DFT results

## monoclinic CaFeLa₂O₆ (C2/m)
r2SCAN+U results
shear modulus G: 48.8 GPa
E-modulus: 130 GPa
Poisson's ratio: 0.34
theoretical density: 5.83 g/cm³
modulus of hydrostatic compression: 128 GPa
Ranganathan–Ostoja-Starzewski anisotropy index: 2.0